[at 0 K, r2SCAN+rVV10] LiIn4AlSe8 in P-42m: largest clamped Pockels coefficient r = 5.64 pm/V, largest clamped n³r = 86.7 pm/V, clamped n³r over the permittivity along the field in the best direction = 8.28 pm/V
[at 0 K, r2SCAN+rVV10] LiO₃V in R3c: largest clamped Pockels coefficient r = 19.49 pm/V, largest clamped n³r = 237.1 pm/V, clamped n³r over the permittivity along the field in the best direction = 15.88 pm/V